{"compound": "Ce2F4Se", "space_group": "R-3m", "method": "SevenNet-l3i5+D3(BJ) (machine-learned potential)", "conventional cell volume (hexagonal axes, 21 atoms) [Å³]": 336.5}
{"compound": "Al3N7Sc3Y", "space_group": "I4mm", "method": "PBE", "volume of the conventional unit cell (28 atoms) [Å³]": 306.5}
{"compound": "Fe2Co", "space_group": "P-3m1", "method": "LDA", "cell volume V [Å³]": 63.55, "number of formula units Z": 2, "volume per atom [Å³]": 10.59}
{"compound": "CaCdSn2", "space_group": "P4/mmm", "method": "PBE", "cell volume V [Å³]": 105.2, "number of formula units Z": 1, "volume per atom [Å³]": 26.29}
{"compound": "La2MnN4Si", "space_group": "I-4", "method": "r²SCAN", "cell volume V [Å³]": 224.5, "number of formula units Z": 2}
{"compound": "CrGeHO4", "space_group": "P2_1", "method": "r²SCAN", "unit cell volume [Å³]": 118.4, "number of atoms in the cell": 14, "volume per atom [Å³]": 8.460}
{"compound": "Ca2Pt2Ga", "space_group": "C2/c", "method": "r2SCAN+rVV10", "volume of the unit cell [Å³]": 415.8, "number of formula units Z": 4}
{"compound": "AuBr2Cl2K2", "space_group": "Cmmm", "method": "HSEsol", "volume of the unit cell [Å³]": 430.3, "number of formula units Z": 2}
{"compound": "C2Sb2Ti3V", "space_group": "P3m1", "method": "PET-OMAD-S (machine-learned potential)", "unit cell volume (Z = 1) [Å³]": 113.2}
{"compound": "AlF6MgNa", "space_group": "P-6c2", "method": "r²SCAN", "volume of the conventional unit cell [Å³]": 217.6, "number of atoms in the cell": 18, "volume per atom [Å³]": 12.09}
{"compound": "CaLa2Pt2", "space_group": "Cmmm", "method": "r2SCAN+rVV10", "cell volume (Z = 2) [Å³]": 284.0}
{"compound": "cubic F2Sr", "method": "PBE+D2", "conventional cell volume (12 atoms) [Å³]": 194.2}
{"compound": "IOSc", "space_group": "C2/m", "method": "HSE06+D3", "cell volume (Z = 8) [Å³]": 545.5, "volume per atom [Å³]": 22.73}
{"compound": "CdMg2O4Zn", "space_group": "P-42m", "method": "SevenNet-0 (machine-learned potential)", "volume of the unit cell (8 atoms) [Å³]": 107.6}
{"compound": "cubic perovskite CaO3Ti", "method": "r²SCAN", "unit cell volume [Å³]": 57.10, "number of formula units Z": 1}
{"compound": "BiO4Ta", "space_group": "I4_1/amd", "method": "MS0", "volume of the unit cell (Z = 4) [Å³]": 378.1}